{"compound": "filled β-Mn-type Mo3Pt2N", "method": "r²SCAN", "atomic volume [Å³ per atom]": 13.4}
{"compound": "CrSnO2", "space_group": "P6_3/mmc, hexagonal", "system": "+0.75% (11-20) biaxial strain", "method": "r²SCAN", "remark": "without LO-TO splitting", "highest optical phonon frequency at Γ [cm-1]": 579}
{"compound": "PbCdSn2S4", "space_group": "Pm, monoclinic", "method": "HSE", "theoretical bandgap energy [eV]": 0.40}
{"compound": "C24H28O11S2", "space_group": "C2, monoclinic", "method": "r²SCAN+rVV10", "electron band mass [mₑ]": 6.80}
{"compound": "wurtzite InN", "space_group": "P63mc", "system": "O on N's site", "method": "r²SCAN with HSE06 band edges", "remark": "further charges may be stable; Its formation energy is below zero at every Fermi level, so either the crystal takes up this defect in bulk, or a competing phase that would limit it isn't listed", "(+1/0) charge transition level above the VBM [eV]": 0.67, "(+1/0) charge transition level below the CBM [eV]": 0.00}
{"compound": "RbBeF3", "space_group": "P212121", "method": "r²SCAN shifted to the HSE06 gap", "direct absorption edge (α = 1 μm⁻¹) [eV]": 9.43, "theoretical absorption onset relative to the band gap [eV]": 0.33, "direct absorption edge (α = 10 μm⁻¹) [eV]": 10.24, "coefficient of direct absorption for 589 nm light [per μm]": 0.00, "ideal solar cell efficiency for a 0.5 μm thick absorber with direct absorption only [%]": 0.0}
{"compound": "BaCoGa2", "space_group": "Cmcm, orthorhombic", "method": "r²SCAN", "modulus of rigidity (G) [GPa]": 26.3, "elastic modulus [GPa]": 66.7, "Poisson's coefficient ν": 0.27, "mass density [g/cm³]": 6.14, "bulk modulus [GPa]": 46.8, "A_U": 0.64}
{"compound": "sarabauite (CaSb10O10S6)", "method": "r²SCAN", "theoretical bandgap energy [eV]": 2.13}
{"compound": "VSiSb", "space_group": "P4/nmm, tetragonal", "method": "DFT-LDA", "density of electronic states g(E) within roughly 0.2 eV on either side of the Fermi level [states/eV per atom]": 0.270}
{"compound": "CaRuO4", "space_group": "I4_1/amd, tetragonal", "system": "Mg-on-Ca substitution (Mg_{Ca}), substituted fraction x = 1/6", "method": "GGA-PBEsol", "substitutional energy [eV]": 2.17}
{"compound": "Ce(111) on top of Ta2C(01−11) (anti-CdI2 type)", "method": "r²SCAN+rVV10", "W_sep [J/m²]": 3.24, "work of adhesion (limited to the metal's work of cohesion) [J/m²]": 2.87, "wetting angle [deg]": 0, "metal–substrate distance [angstrom]": 2.52}
{"compound": "SbAsTeSe2", "space_group": "R3m, rhombohedral", "system": "missing Sb atom (v_{Sb})", "method": "r²SCAN+rVV10 with HSE06 band edges", "(0/-1) charge transition level above the VBM [eV]": 0.00, "(0/-1) charge transition level below the CBM [eV]": 0.48, "(-1/-2) charge transition level above the VBM [eV]": 0.00, "(-1/-2) charge transition level below the CBM [eV]": 0.48, "(-2/-3) charge transition level above the VBM [eV]": 0.01, "(-2/-3) charge transition level below the CBM [eV]": 0.47}
{"compound": "Mg3Rh4Si", "space_group": "R-3m", "method": "r²SCAN", "average Bader charge of Mg [e]": 1.59, "average Bader charge of Rh [e]": -1.33, "average Bader charge of Si [e]": 0.56}
{"compound": "NbGaSi", "space_group": "Cmcm", "method": "RPBE", "remark": "−0.94 eV and −0.93 eV on other faces", "O adsorption energy (RPBE) [eV]": -0.15}
{"compound": "NiSn(BO3)2", "space_group": "R-3, rhombohedral", "method": "HSE", "maximum absolute local magnetic moment on Ni (atomic-sphere integration) [Bohr magnetons]": 1.75}
{"compound": "PtTeO4", "space_group": "I-4", "method": "r²SCAN", "theoretical E_g^dir [eV]": 0.804}
{"compound": "Mg2Al2S5", "space_group": "P-3m1", "system": "Al on Mg's site, in the growth that favours it most", "method": "r²SCAN+rVV10 with HSE06 band edges", "ΔH_f (E_F = E_VBM + E_g/2) [eV]": -0.57}
{"compound": "La3NbO7", "space_group": "Cmcm, orthorhombic", "system": "La 3d5/2 core level", "method": "HSE", "core-level binding energy referenced to the VBM [eV]": 826.81}
{"compound": "Eu3Cu2Zn2P4", "space_group": "P-3m1, trigonal", "method": "r²SCAN", "unscreened free-carrier plasma energy ħω_p [eV]": 1.36, "smallest eigenvalue of the unscreened plasma frequency tensor [eV]": 0.66, "lowest plasmon frequency [eV]": 14.89, "total solar absorptance of an opaque surface [%]": 66, "luminous transmittance T_lum for a 10 nm thin film [%]": 36, "width of the energy range where the principal components of Re ε differ in sign [eV]": 0.00}
{"compound": "Sc2(SeO3)3", "space_group": "P6_3/m, hexagonal", "method": "r²SCAN", "phonon free energy at 50 K [meV per atom]": 68, "phonon free energy at 100 K [meV per atom]": 66, "phonon free energy at 200 K [meV per atom]": 54, "phonon free energy at 298 K [meV per atom]": 36, "phonon free energy at 600 K [meV per atom]": -57, "phonon free energy at 1000 K [meV per atom]": -235}
{"compound": "La3AlTiTe7", "space_group": "P6_3, hexagonal", "method": "r²SCAN", "modulus of rigidity (G) [GPa]": 20, "elastic modulus [GPa]": 50}
{"compound": "SrCrVO5", "space_group": "C2/c, monoclinic", "method": "r²SCAN+U shifted to the HSE06 gap", "n (λ = 589 nm, E at 10° to a)": 2.14, "n (E ∥ b, λ = 589 nm)": 2.22, "refractive index at 589 nm approximately along c*": 2.29}
{"compound": "CsAg2BiS3", "space_group": "P21/c", "method": "r²SCAN+rVV10", "bulk modulus [GPa]": 33}
{"compound": "PbZn2Br6", "space_group": "C2/c", "method": "r²SCAN+rVV10", "n(Pb 6s) per atom summed over filled states": 2.0, "VBM-referenced center of mass of the occupied Pb 6s partial DOS [eV]": -6.45, "n(Pb 6p) per atom summed over filled states": 1.4, "n(Zn 3d) per atom summed over filled states": 10, "VBM-referenced center of mass of the occupied Zn 3d partial DOS [eV]": -5.85, "n(Br 4p) per atom summed over filled states": 5.5}